Crystal	Space group	Theory	Real part of the relative permittivity at 633 nm	Imaginary part of the dielectric function at 633 nm
Ti<sub>3</sub>AuCN	P-3m1	DFT-r2SCAN	-1.8	18